First-principles data

La2Rh3IrGe4 (space group P-4m2) by r²SCAN => R at λ = 450 nm 46 %, R at λ = 550 nm 42 %, R at λ = 633 nm 48 %, R at λ = 650 nm 48 %
MgCoZn2 (space group I4/mmm) by r²SCAN => R at λ = 450 nm 60 %, R at λ = 550 nm 57 %, R at λ = 633 nm 55 %, R at λ = 650 nm 54 %
monoclinic Au3Al (space group C2/m, no. 12) by r²SCAN => R at λ = 450 nm 60 %, R at λ = 550 nm 61 %, R at λ = 633 nm 69 %, R at λ = 650 nm 71 %
tetragonal LaRhSb2 (space group P4/nmm, no. 129) by r²SCAN+rVV10 => R at λ = 450 nm 46 %, R at λ = 550 nm 46 %, R at λ = 633 nm 52 %, R at λ = 650 nm 52 %
tetragonal Sc2PdGe2 (space group P4/mbm, no. 127) by r²SCAN => R at λ = 450 nm 49 %, R at λ = 550 nm 46 %, R at λ = 633 nm 46 %, R at λ = 650 nm 47 %
cubic GeV4Se4S4 (space group F-43m, no. 216) by r²SCAN => R at λ = 450 nm 34 %, R at λ = 550 nm 29 %, R at λ = 633 nm 25 %, R at λ = 650 nm 26 %
tetragonal BaIr2GeP (space group I4mm, no. 107) by r²SCAN => R at λ = 450 nm 35 %, R at λ = 550 nm 49 %, R at λ = 633 nm 48 %, R at λ = 650 nm 47 %
La2RuCu3 (space group Cm) by r²SCAN => R at λ = 450 nm 57 %, R at λ = 550 nm 58 %, R at λ = 633 nm 59 %, R at λ = 650 nm 60 %